First-principles data

Ta₂MgO₆ (C2/m)
functional: HISS+SOC
unit-cell volume: 220.0 Å³
number of atoms in the cell: 18

MoC (P6₃mc)
functional: PBEsol
unit-cell volume (Z = 4): 93.63 Å³
volume per atom: 11.70 Å³

Pt₂B (P6₃/mmc)
functional: r²SCAN+rVV10
unit-cell volume (Z = 2): 75.84 Å³

GaZn₅ (P4/mmm)
functional: r2SCAN
unit-cell volume: 89.04 Å³
number of atoms in the cell: 6

MnMoWV (P4̄3m)
functional: r2SCAN
unit-cell volume (16 atoms): 221.3 Å³

Zn4HgSTe4 (R3m)
functional: HSE06
unit-cell volume (hexagonal axes): 850.2 Å³
number of formula units Z: 3

SrCuGe (P-6m2)
functional: r2SCAN
unit-cell volume (Z = 1): 70.09 Å³
volume per atom: 23.36 Å³

Pd₈CuCo (Cmmm)
functional: PET-OMat-S (machine-learned potential)
unit-cell volume: 292.0 Å³
number of atoms in the cell: 20

CeTe₃ (Cmcm)
functional: rVV10
unit-cell volume: 524.3 Å³
number of formula units Z: 4

Cd₄S₂SeTe (P3m1)
functional: SevenNet-0+D3(BJ) (machine-learned potential)
unit-cell volume: 226.1 Å³
number of formula units Z: 1

CoCa₂F₆ (P2₁/c)
functional: r²SCAN+U
unit-cell volume: 247.3 Å³
number of formula units Z: 2

AlGaPAs (Cm)
functional: PBEsol
unit-cell volume: 172.0 Å³
number of atoms in the cell: 8

AgMg4V3O12 (I-42d)
functional: r2SCAN
unit-cell volume (80 atoms): 912.8 Å³

Hg₄Se₃Te (P3m1)
functional: SevenNet-0 (machine-learned potential)
unit-cell volume: 259.0 Å³
number of formula units Z: 1

HgZnS2 (P3m1)
functional: PBE+D3(BJ)
unit-cell volume (4 atoms): 90.05 Å³

SnGeSe2 (Pmc21)
functional: rev-vdW-DF2
unit-cell volume: 203.2 Å³
number of formula units Z: 2

Ni₃CuFe₈ (P3̄m1)
functional: SevenNet-0 (machine-learned potential)
unit-cell volume (12 atoms): 139.4 Å³
volume per atom: 11.62 Å³

Hf2TiCu4Si4 (Immm)
functional: PBEsol
unit-cell volume (Z = 2): 308.6 Å³
volume per atom: 14.03 Å³

Mg₃P₂ (P4₂/nmc)
functional: r2SCAN
unit-cell volume: 870.8 Å³
number of atoms in the cell: 40
volume per atom: 21.77 Å³

HfTiCN (P4/mmm)
functional: PBEsol
unit-cell volume (Z = 1): 42.98 Å³

Ti₂ZrBa₃O₉ (Cmmm)
functional: rigid-ion Morse (force field)
unit-cell volume (30 atoms): 404.0 Å³
volume per atom: 13.47 Å³

In₅RhCe (P4/mmm)
functional: r²SCAN+D3
unit-cell volume (Z = 1): 162.4 Å³

UIr2B2C (I4/mmm)
functional: PBE
unit-cell volume (12 atoms): 150.0 Å³
volume per atom: 12.50 Å³

Sc2NbCo5Si2 (P4/mbm)
functional: r2SCAN
unit-cell volume: 272.8 Å³
number of atoms in the cell: 20

SnP₂Se₆ (R3)
functional: r²SCAN+rVV10
unit-cell volume (hexagonal axes): 703.1 Å³
number of formula units Z: 3

Al₂NiSr (R3m)
functional: PBEsol
unit-cell volume (hexagonal axes, 12 atoms): 259.7 Å³

Co₂WTiSi₄ (P2/m)
functional: PBEsol
unit-cell volume (Z = 1): 102.5 Å³

NbTl₃S₄ (I4̄3m)
functional: PBE
unit-cell volume: 478.7 Å³
number of formula units Z: 2

HgNaRbF₆ (P312)
functional: HSE06
unit-cell volume: 178.9 Å³
number of formula units Z: 1
volume per atom: 19.88 Å³

LiTi3Pt2O (Fd-3m)
functional: r2SCAN
unit-cell volume: 1485 Å³
number of atoms in the cell: 112

Gd₃Si₂O₈Br (Pnma)
functional: r2SCAN
unit-cell volume (56 atoms): 793.0 Å³

CO (Pnma)
functional: SevenNet-l3i5+D3(BJ) (machine-learned potential)
remark: doubtful: it relaxed to a cell whose proportions differ from the given one's by over 8%
unit-cell volume (8 atoms): 179.9 Å³
volume per atom: 22.49 Å³